Within r2SCAN+rVV10 with HSE06 band edges, Fm-3m Li2Se(110) with a F-43m GaSb(110) overlayer is found to have a VBO (film − the substrate) of 2.41 eV and a CBO (film − the substrate) of -0.656 eV. Within r2SCAN+rVV10 with HSE06 band edges, Imma SiB3(100) with a F-43m CdSe(110) overlayer, coincidence cell 2 is found to have a VBO (film − the substrate) of 0.102 eV and a CBO (film − the substrate) of -0.697 eV. Within r2SCAN+rVV10 with HSE06 band edges, P-3m1 SnS2(0001) with a Fd-3m Si(100) overlayer, coincidence cell 2 is found to have a VBO (film − the substrate) of 0.704 eV and a CBO (film − the substrate) of -0.463 eV. P-4m2 AlInP2(100) [zincblende (110)] with a P-4m2 Ga2AsP(112) [zincblende (110)] overlayer, coincidence cell 4 was studied in r2SCAN+rVV10 with dielectric-dependent hybrid r2SCAN band edges (remark: not checked against measurements), where its VBO (film − the substrate) equals 0.51 eV and its CBO (film − the substrate) equals -0.02 eV. Within r2SCAN+rVV10 with HSE06 band edges, P43212 ZnP2(001) on F-43m InP(100) is found to have a VBO (film − the substrate) of -0.0439 eV and a CBO (film − the substrate) of 0.699 eV. P42/mnm SnO2(101) with a Pnma Ca2Ge(100) overlayer, coincidence cell 2 was studied in r2SCAN+rVV10 with HSE06 band edges, where its VBO (film − the substrate) equals 4.21 eV and its CBO (film − the substrate) equals 2.05 eV. Fm-3m LaN(100) on P4/nmm SrTiN2(001) was studied in r2SCAN+rVV10 with HSE06 band edges, where its VBO (film − the substrate) equals 0.53 eV and its CBO (film − the substrate) equals -0.74 eV. P4/nmm SrTiN2(001) with an I-4 ZnIn2Se4(001) overlayer was studied in r2SCAN+rVV10 with HSE06 band edges, where its VBO (film − the substrate) equals -0.75 eV and its CBO (film − the substrate) equals -0.85 eV. Within r2SCAN+rVV10 with HSE06 band edges, P21/c TaON(111) with an I4/mcm SrS2(100) overlayer is found to have a VBO (film − the substrate) of 1.87 eV and a CBO (film − the substrate) of 1.17 eV. F-43m ZnSe(110) with a R-3m KErS2(10-14) overlayer was studied in r2SCAN+rVV10 with HSE06 band edges (remark: 4f levels left out), where its VBO (film − the substrate) equals -0.361 eV and its CBO (film − the substrate) equals 0.496 eV. I-42d MgGeP2(001) with an I-42d ZnSnAs2(100) overlayer was studied in r2SCAN+rVV10 (remark: not checked against measurements), where its VBO (film − the substrate) equals 0.73 eV and its CBO (film − the substrate) equals -0.67 eV. Within r2SCAN+rVV10 with HSE06 band edges, I-42d SiO2(001) with a P-43m Cu3TaSe4(100) overlayer is found to have a VBO (film − the substrate) of 3.53 eV and a CBO (film − the substrate) of -1.90 eV.